Computed values

Task: estimate the r2SCAN+rVV10 with HSE06 band edges result for Mg on La's site in La2GeI2 (space group R-3m) (in the growth that favours it most) (remark: further charges may be stable).
Answer: formation energy at the VBM for charge state -1 1.68 eV

Task: estimate the r2SCAN with HSE06 band edges result for Ge on Mg's site in Mg2GeSiN4 (space group Pmn21) (in the growth that favours it most) (remark: further charges may be stable).
Answer: formation energy at the VBM for charge state +2 -1.92 eV, formation energy at the VBM for charge state +1 1.14 eV and formation energy at the VBM for charge state 0 4.16 eV

Task: estimate the r2SCAN with HSE06 band edges result for nitrogen incorporated on the silicon sublattice in beta-MoSi2 (space group P6222) (defect formation energy minimized over growth conditions).
Answer: formation energy at the VBM for charge state -1 4.20 eV and formation energy at the VBM for charge state -3 4.81 eV

Task: estimate the r2SCAN with HSE06 band edges result for a selenium antisite on the silicon site in Ga2SiSe (space group I-42d) (defect formation energy minimized over growth conditions) (remark: further charges may be stable).
Answer: formation energy at the VBM for charge state +2 -0.67 eV and formation energy at the VBM for charge state 0 2.24 eV

Q: What does r2SCAN with HSE06 band edges give for interstitial In in ScInS2 (space group R-3m) (in the growth that favours it most)?
A: The formation energy at the VBM for charge state +1 is 0.35 eV, the formation energy at the VBM for charge state 0 is 1.10 eV and the formation energy at the VBM for charge state -1 is 1.56 eV.

Task: estimate the r2SCAN+rVV10 with HSE06 band edges result for a hydrogen interstitial in MgCaSrSbAs (space group Cmc21) (defect formation energy minimized over growth conditions).
Answer: formation energy at the VBM for charge state +1 1.03 eV and formation energy at the VBM for charge state -1 2.13 eV

Task: estimate the r2SCAN with HSE06 band edges result for Mg on Sb's site in MgSb2O4 (space group P42/mbc) (in the growth that favours it most) (remark: further charges may be stable).
Answer: formation energy at the VBM for charge state 0 2.46 eV and formation energy at the VBM for charge state -1 3.64 eV

Task: estimate the r2SCAN+rVV10 with HSE06 band edges result for Se on In's site in ScInSe2 (space group R3m) (in the growth that favours it most).
Answer: formation energy at the VBM for charge state 0 1.65 eV and formation energy at the VBM for charge state -1 1.65 eV

Task: estimate the r2SCAN with HSE06 band edges result for beryllium incorporated on the boron sublattice in quartz-type BAsO4 (space group P3121) (defect formation energy minimized over growth conditions) (remark: further charges may be stable).
Answer: formation energy at the VBM for charge state +1 2.27 eV, formation energy at the VBM for charge state 0 1.70 eV and formation energy at the VBM for charge state -1 3.68 eV

Task: estimate the r2SCAN with HSE06 band edges result for a vacant titanium site in SnTi3O8 (space group Immm) (Wyckoff 2a (0, 0, 0), at the chemical potential limit that most favors the defect) (remark: further charges may be stable; By its imaginary polar vibration the perfect crystal would distort at 0 K, and these numbers are for the undistorted form).
Answer: formation energy at the VBM for charge state +2 5.54 eV, formation energy at the VBM for charge state +1 5.37 eV, formation energy at the VBM for charge state 0 6.50 eV, formation energy at the VBM for charge state -1 7.42 eV, formation energy at the VBM for charge state -2 8.86 eV and formation energy at the VBM for charge state -4 10.45 eV

Task: estimate the r2SCAN with HSE06 band edges result for a vacant gold site in In2AuAgO4 (space group P-6m2) (in equilibrium with the competing phases the host would decompose into).
Answer: formation energy at the VBM for charge state 0 0.92 eV and formation energy at the VBM for charge state -1 1.34 eV

Task: estimate the r2SCAN with HSE06 band edges result for aluminum incorporated on the magnesium sublattice in forsterite (Mg2SiO4) (space group Pnma) (4c site at fractional coordinates (0.22, 0.25, 0.49), growth optimized for forming this defect).
Answer: formation energy at the VBM for charge state +1 -3.60 eV, formation energy at the VBM for charge state 0 2.97 eV and formation energy at the VBM for charge state -1 9.81 eV

Q: What does r2SCAN with HSE06 band edges give for iron incorporated on the magnesium sublattice in ZnMg2S3 (space group Cc) (Wyckoff 4a (0, 0.08, 0), at the chemical potential limit that most favors the defect)?
A: The formation energy at the VBM for charge state +1 is -1.31 eV, the formation energy at the VBM for charge state 0 is 0.26 eV and the formation energy at the VBM for charge state -1 is 3.90 eV.

Q: What does r2SCAN with HSE06 band edges give for V on Mg's site in Mg3N2 (space group Ia-3) (in the growth that favours it most) (remark: further charges may be stable)?
A: The formation energy at the VBM for charge state +3 is -4.34 eV, the formation energy at the VBM for charge state +2 is -2.92 eV and the formation energy at the VBM for charge state +1 is -0.99 eV.

Q: What does r2SCAN with HSE06 band edges give for N on Se's site in Nb2Pd3Se8 (space group Pbam) (site 4g at 0.03 0.84 0, in the growth that favours it most)?
A: The formation energy at the VBM for charge state +1 is 2.45 eV and the formation energy at the VBM for charge state -1 is 3.16 eV.

Task: estimate the r2SCAN with HSE06 band edges result for magnesium incorporated on the aluminum sublattice in AlGaO3 (space group Pna21) (Wyckoff 4a (0.19, 0.16, 0.41), at the chemical potential limit that most favors the defect) (remark: further charges may be stable).
Answer: formation energy at the VBM for charge state 0 1.47 eV and formation energy at the VBM for charge state -1 3.34 eV